With PBEsol, we obtain for MnCo3Ga2 in Cmmm a unit cell volume of 137.6 Å³ and a number of atoms in the cell of 12.
Calculations on Ru5Sn7 in I4mm, tetragonal with r2SCAN yield a cell volume V of 469.7 Å³ and a number of atoms in the cell of 24.
With rev-vdW-DF2, we obtain for HfTe2 in R-3m, rhombohedral a cell volume (hexagonal axes, 9 atoms) of 278.0 Å³.
Calculations on Li2HoYTe4 in P3m1 with r²SCAN+rVV10 yield a volume of the unit cell (Z = 1) of 245.9 Å³.
Calculations on CaMg2N2 in P-3m1, trigonal with r2SCAN yield a conventional cell volume (5 atoms) of 65.35 Å³.
With PBE, we obtain for Sr3Ti2PbO9 in P4/mmm a conventional cell volume (Z = 1) of 200.5 Å³.
With BEEF-vdW, we obtain for B2PbS6Sr in R-3, rhombohedral a cell volume V (hexagonal axes) of 752.7 Å³ and a number of formula units Z of 3.
Calculations on Cs2BaNb2O7 in C2/m with r2SCAN yield a cell volume V (Z = 2) of 400.8 Å³.
Calculations on Ca2CuLi7N4 in Imm2, orthorhombic with r2SCAN yield a volume of the unit cell of 354.5 Å³, a number of formula units Z of 2 and a volume per atom of 12.66 Å³.
With LDA, we obtain for t-O2Zr a unit cell volume (Z = 2) of 65.08 Å³.
Calculations on K2SnZn2Te4 in C2/m with HSE06 yield a conventional cell volume of 600.3 Å³ and a number of formula units Z of 2.
With r²SCAN+rVV10, we obtain for AuSe3 in P-1, triclinic a cell volume (Z = 2) of 188.2 Å³.
Calculations on CrF6InSn in P3, trigonal with vdW-DF yield a unit-cell volume of 161.2 Å³ and a number of formula units Z of 1.
Calculations on alpha-Na2S2 with r2SCAN yield a unit-cell volume of 267.5 Å³ and a number of formula units Z of 3.
With LDA, we obtain for AuNi2Sn in Fm-3m, cubic a unit cell volume of 222.0 Å³, a number of formula units Z of 4 and a volume per atom of 13.88 Å³.
Calculations on Zr3HfSe8 in P-4m2 with SevenNet-l3i5 (machine-learned potential) yield a cell volume V of 291.5 Å³ and a number of formula units Z of 1.